TiPdPt6 (C2/m) by PET-OMAD-S (machine-learned potential) (remark: without LO-TO splitting) => highest zone-center phonon 221 cm-1
sodium aluminum tungstate (C2/c, No. 15), for T = 300 K by r2SCAN => median speed (heat carriers along the worst direction) 1.3 km/s, median lifetime (heat carriers along the worst direction) 4.9 ps
BaMg2PdZn (P4/mmm, No. 123) by r2SCAN => magnetisation 0.033 T, spin polarisation at Fermi level 26 %
Ca2Rh4AlSi3 (P-4m2, No. 115) by r2SCAN => shear modulus 49.5 GPa, Young's modulus 133 GPa, Poisson ratio 0.34, density 5.95 g/cm³, hydrostatic bulk modulus 138 GPa, universal anisotropy index 0.31
HfOsBe4 (F-43m, No. 216) by HSE06 => theoretical least direct gap 0.51 eV, theoretical band gap with spin-orbit coupling 0.38 eV, theoretical least direct gap with spin-orbit coupling 0.47 eV
Ba2IrAu (R3m, No. 160), under biaxial strain of -2.4% in the (0001) plane by r2SCAN => strain normal to the (0001) plane 1.075 %
amorphous Hf51Zr29Y12Ti8 oxide by r2SCAN+rVV10 (remark: a learned potential made the glass; this method failed its lab check; its conductivities tend to be low) => Allen-Feldman thermal conductivity at 300 K 0.881 W/(m K), thermal diffusivity at 300 K 0.348 mm²/s
AgFe2SbTe4 (Fmm2, No. 42) by HSE06 (remark: not the ground state) => largest spin moment on one atom 3.574 μB
TaNiRhPt (I-4m2, No. 119) by r2SCAN => mean interband ε2 from 800 to 2500 nm 32
CsHgF5 (Imma, No. 74) by r2SCAN => density 4.91 g/cm³
YPt2In (Amm2, No. 38) by r2SCAN => field gradient Vzz (Y) -2.54 ×10²¹ V/m², field gradient's asymmetry (Y) 0.29, field gradient Vzz (In) -6.78 ×10²¹ V/m², field gradient's asymmetry (In) 0.95, quadrupole coupling size (In) 127 MHz, highest NQR line (In) 19.5 MHz
Fr2NpCl6 (Fm-3m) by r2SCAN+U => formation energy -2.26 eV/atom
MnTi2Te4 (C2/m, No. 12) by r2SCAN => states at the Fermi level per eV per atom of its element (Mn 3d) 0.081, states at the Fermi level per eV per atom of its element (Ti 3d) 0.51, states at the Fermi level per eV per atom of its element (Te 5s) 0.002, states at the Fermi level per eV per atom of its element (Te 5p) 0.13
MgCuAgAu (F-43m, No. 216) by r2SCAN => shear modulus 23.0 GPa, Young's modulus 64.4 GPa, Poisson ratio 0.40, density 10.3 g/cm³, hydrostatic bulk modulus 109 GPa, universal anisotropy index 23
SrMg3Ir (P4/nmm, No. 129) by r2SCAN => electrons per atom (filled shells, Ir 5d) 8.9, band centre from the Fermi level (filled shells, Ir 5d) -2.31 eV
Ta6NiPt3 (Amm2, No. 38) by PET-OMat-S (machine-learned potential) => volume 16.8 Å³/atom